Computed values

r2SCAN predicts that monoclinic Y6Ge2As3Se [C2/m] has a reflectivity at 450 nm of 32 %, a reflectivity at 550 nm of 31 %, a reflectivity at 633 nm of 33 % and a reflectivity at 650 nm of 33 %. r2SCAN gives hexagonal Ga3Zn3Ir2Rh [P-62m] a reflectivity at 450 nm of 49 %, a reflectivity at 550 nm of 48 %, a reflectivity at 633 nm of 56 % and a reflectivity at 650 nm of 58 %. r2SCAN predicts that monoclinic Zn2Sr2Si [C2/m] has a reflectivity at 450 nm of 40 %, a reflectivity at 550 nm of 46 %, a reflectivity at 633 nm of 49 % and a reflectivity at 650 nm of 49 %. r2SCAN+rVV10 predicts that orthorhombic CuBaSb2 [Cmcm] has a reflectivity at 450 nm of 43 %, a reflectivity at 550 nm of 41 %, a reflectivity at 633 nm of 44 % and a reflectivity at 650 nm of 45 %. r2SCAN gives orthorhombic Co3Si [Pmmn] a reflectivity at 450 nm of 59 %, a reflectivity at 550 nm of 64 %, a reflectivity at 633 nm of 64 % and a reflectivity at 650 nm of 64 %. r2SCAN predicts that tetragonal Ag8Cu4La [I4/mmm] has a reflectivity at 450 nm of 54 %, a reflectivity at 550 nm of 66 %, a reflectivity at 633 nm of 75 % and a reflectivity at 650 nm of 77 %. r2SCAN gives tetragonal InPtRhZr [I-4m2] a reflectivity at 450 nm of 50 %, a reflectivity at 550 nm of 56 %, a reflectivity at 633 nm of 53 % and a reflectivity at 650 nm of 53 %. r2SCAN predicts that A15 IrCr3 has a reflectivity at 450 nm of 59 %, a reflectivity at 550 nm of 61 %, a reflectivity at 633 nm of 59 % and a reflectivity at 650 nm of 60 %.